Calculations on monoclinic Pd3Ti2 (C2/m, monoclinic) with DFT (LDA) yield a density of electronic states g(E) within roughly 0.2 eV on either side of the Fermi level of 1.040 states/eV per atom.
Calculations on a (10-10)-oriented surface of hexagonal Zn4Sc3Si2 (P-62m, hexagonal) (t_film = 22.2 Å) with r2SCAN+D3(BJ)-ATM yield a density of electronic states g(E) within roughly 0.2 eV on either side of the Fermi level of 0.338 states/eV per atom.
Calculations on rhombohedral Zr3N2 (R-3m, rhombohedral) (with the lattice vectors of Ti3N2) with DFT-PBEsol yield a density of electronic states g(E) within roughly 0.2 eV on either side of the Fermi level of 0.346 states/eV per atom.
With DFT (LDA), we obtain for a (010)-oriented film of Pt5Cr (approximately 12 Å thick, with Ni on the outermost Pt sites) a density of electronic states g(E) within roughly 0.2 eV on either side of the Fermi level of 1.432 states/eV per atom, a spin polarization near the Fermi level of 48.59 % and a maximum site-projected spin moment of 1.990 μ_B.
With LDA (VWN), we obtain for rhombohedral Mo6Ta (R-3m, rhombohedral) a density of electronic states g(E) within roughly 0.2 eV on either side of the Fermi level of 0.517 states/eV per atom.
Calculations on L12 SnNi3 (uniaxial strain ∥ [001]: +0.8%) with hybrid DFT (HSE06) yield a density of electronic states g(E) within roughly 0.2 eV on either side of the Fermi level of 0.422 states/eV per atom, an avg. Fermi velocity v_F of 2.341 10⁵ m/s, a strain-induced change in total energy of 0.443 meV per atom and a tension-positive uniaxial stress of 1.368 GPa.
With hybrid DFT (HSE06), we obtain for orthorhombic Al2Cu (Cmmm, orthorhombic) a density of electronic states g(E) within roughly 0.2 eV on either side of the Fermi level of 0.297 states/eV per atom.
Calculations on L12 Pt3Cr (Pm-3m, cubic) (ε_biax = -0.75% in the (001) plane) with LAK yield a density of electronic states g(E) within roughly 0.2 eV on either side of the Fermi level of 1.305 states/eV per atom, a spin polarization near the Fermi level of 49.42 %, a maximum site-projected spin moment of 3.254 μ_B, a strain-induced change in total energy of 1.374 meV per atom and a direction-averaged in-plane stress σ_ip (positive for tension) of -2.034 GPa. Experimentally, unstrained Pt3Cr (Pm-3m) has an ordered moment of 2.22 μB (for Cr, 300 K, ordered alloy).
Calculations on tetragonal CuNiRu (P4mm, tetragonal) with AM05 yield a density of electronic states g(E) within roughly 0.2 eV on either side of the Fermi level of 1.241 states/eV per atom, a spin polarization near the Fermi level of -5.88 % and a maximum site-projected spin moment of 0.325 μ_B.
Calculations on rhombohedral In4NSb3 (R3m, rhombohedral) (at 3 GPa) with DFT-PBEsol yield a density of electronic states g(E) within roughly 0.2 eV on either side of the Fermi level of 0.208 states/eV per atom.
Calculations on TaNb3Mo4 (Pmmm) (+1.6% uniaxial strain along [010]) with SCAN+rVV10 yield a density of electronic states g(E) within roughly 0.2 eV on either side of the Fermi level of 0.589 states/eV per atom, a strain-induced change in total energy of 2.732 meV per atom and a tension-positive uniaxial stress of 3.165 GPa.
With v2-sregTM, we obtain for B27 TiSi (ε_biax = +0.8% in the (100) plane) a density of electronic states g(E) within roughly 0.2 eV on either side of the Fermi level of 0.297 states/eV per atom.